DFT results

tetragonal WFeCo$_2$ (space group P4/mmm, no. 123) by r2SCAN meta-GGA => E$_{hull}$ 296 meV/atom, cohesive energy 5.34 eV per atom, density of states at the Fermi level 0.31 per eV per atom, unenhanced Sommerfeld coefficient γ 2.92 mJ/(mol K²), ρ 12.79 g/cm3, ΔE$_f$ with SOC 0.190 eV per atom
tetragonal HfZr$_2$Fe$_3$ (space group P4/mmm, no. 123) by r2SCAN meta-GGA => E$_{hull}$ 118 meV/atom, cohesive energy 5.35 eV per atom, density of states at the Fermi level 0.38 per eV per atom, unenhanced Sommerfeld coefficient γ 5.34 mJ/(mol K²), ρ 9.21 g/cm3, ΔE$_f$ with SOC -0.066 eV per atom
tetragonal ScCu$_2$Zn$_4$ (space group I4/mmm, no. 139) by r2SCAN meta-GGA => E$_{hull}$ 17 meV/atom, cohesive energy 2.77 eV per atom, density of states at the Fermi level 0.32 per eV per atom, unenhanced Sommerfeld coefficient γ 5.25 mJ/(mol K²), ρ 7.24 g/cm3
CmFe2AsN (space group Cmcm) by r2SCAN meta-GGA => E$_{hull}$ 0.0 meV/atom, cohesive energy 4.87 eV per atom, density of states at the Fermi level 0.39 per eV per atom, unenhanced Sommerfeld coefficient γ 1.12 ×10⁻⁴ k_B/K per atom, ρ 10.26 g/cm3, total magnetic moment 6.8 μB per formula unit
tetragonal NiAl$_4$Si (space group P4/mmm, no. 123), lattice parameters set to PtAl$_4$Si values by PBEsol+DMFT => electronic specific-heat coefficient γ 4.962 mJ/(mol K²)
tetragonal TiNb$_4$Mo$_3$ (space group P4/mmm, no. 123), temperature: 300 by PET-MAD, anharmonic (SCPH), at 300 K, on a structure that the potential relaxed and DFT didn't => MLIP-based SCPH volume V at room temperature 17.20 A^3/atom, vibrational entropy at room temperature from SCPH with a machine-learning potential 256.8 J/(mol K)
monoclinic La$_4$PtAsS$_2$ (space group P2/m, no. 10) by r2SCAN+rVV10 => E$_{hull}$ 81 meV/atom, cohesive energy 5.97 eV per atom, density of states at the Fermi level 0.64 per eV per atom, unenhanced Sommerfeld coefficient γ 12.00 mJ/(mol K²), ρ 6.85 g/cm3, ΔE$_f$ with SOC -1.925 eV per atom
orthorhombic Ca$_3$Ni$_2$Si$_7$ (space group Cmmm, no. 65) by r2SCAN meta-GGA => E$_{hull}$ 138 meV/atom, cohesive energy 4.40 eV per atom, density of states at the Fermi level 0.44 per eV per atom, unenhanced Sommerfeld coefficient γ 12.5 mJ/(mol K²), ρ 3.55 g/cm3
tetragonal Hf$_2$TaBi (space group P4/mmm, no. 123) by r2SCAN meta-GGA => E$_{hull}$ 72 meV/atom, cohesive energy 5.83 eV per atom, density of states at the Fermi level 0.61 per eV per atom, unenhanced Sommerfeld coefficient γ 5.80 mJ/(mol K²), ρ 14.52 g/cm3, ΔE$_f$ with SOC -0.067 eV per atom
ScInSe2 (space group R-3m) by DFT (PBEsol) => third-law entropy at 298.15 K 166.32 J/(mol K)
tetragonal Mg$_2$RhIn (space group I$\bar{4}$m2, no. 119) by r2SCAN meta-GGA => E$_{hull}$ 46 meV/atom, cohesive energy 3.20 eV per atom, density of states at the Fermi level 0.33 per eV per atom, unenhanced Sommerfeld coefficient γ 3.12 mJ/(mol K²), ρ 6.31 g/cm3
tetragonal ZrNbGe$_2$Sb$_2$ (space group P4mm, no. 99), biaxially strained by -1% in the (001) plane by PBEsol+DMFT => electronic specific-heat coefficient γ 4.026 mJ/(mol K²)